[r²SCAN] tetragonal Ag2GeHgTe4 in I-4: density = 6.42 g/cm³, energy relative to competing phases = -10 meV atom⁻¹, cohesive energy = 2.52 eV per atom
[r²SCAN] monoclinic Al7Co2Nb2Ta in Cm, under uniaxial strain of -1.5% in the [010] direction: N(E) within ~0.4 eV of E_F = 0.612 states/eV per atom, ΔE vs. the undeformed cell = 3.412 meV atom⁻¹, uniaxial stress (tension positive) = -4.802 GPa
[r²SCAN+rVV10] monoclinic Br8Cs2Th in C2/m: hole density-of-states effective mass = 4.7 m_e, hole effective density of states (Nv) at 300 K = 2.6e+20 cm^-3, splitting of the top two valence bands = 0.45 eV
[r²SCAN+rVV10] glassy Zn0.65Sn0.22Al0.13Ox (remark: a learned potential made the glass): density = 5.610 g/cm³, elastic modulus (E) = 106.204 GPa, ⟨CN_cation⟩ = 4.678, average distance between bonded atoms = 1.992 angstrom, formation energy E_f = -1.851 eV per atom
[r²SCAN+rVV10] tetragonal CuMnAs(001)/cubic ScSe(100) interface: work of separation = 1.61 J/m^2, smallest cross-interface atomic separation = 2.88 angstrom, work function difference (CuMnAs minus ScSe) = 1.47 eV
[r²SCAN] orthorhombic TiW in Cmmm: ħω_p = 5.12 eV, root mean square (RMS) electron velocity on the Fermi surface = 3.83 ×10⁵ m/s, bulk resistivity × electron mean free path = 7.74 ×10⁻¹⁶ Ω m², lowest plasma frequency ω_p = 3.79 eV, largest intraband plasma frequency = 5.74 eV, figure of merit ρλ along the optimal transport axis = 6.23 ×10⁻¹⁶ Ω m²
[r²SCAN+rVV10] triclinic C6H6KNaO7 in P-1: E_hull = 121 meV atom⁻¹, cohesive energy = 4.93 eV per atom, density = 1.96 g/cm³
[r²SCAN] monoclinic AsP3S2Y6 in C2/m: S quadrupolar coupling magnitude = 0.829 MHz, position of the highest-frequency peak in the sulfur NQR spectrum = 0.425 MHz
[r²SCAN+DMFT at 600 K with a fixed double counting, paramagnetic, with an assumed rate for phonons] Mn3Ru in P4/mmm: dc resistivity ρ at T = 600 K (DMFT) = 98 μΩ-cm, paramagnetic-state thermoelectric power at 600 K from dynamical mean-field theory = -1 μV/K
[r²SCAN+U] MgCrSF5 in P1: E_hull = 250 meV atom⁻¹, density = 2.33 g/cm³
[r²SCAN] tetragonal Fe3Pb in P4mm (remark: not the ground state): volume per atom = 15.1 A^3/atom
[r²SCAN] rhombohedral O3TcYb in R3c: net spin moment = 0.60 μB per atom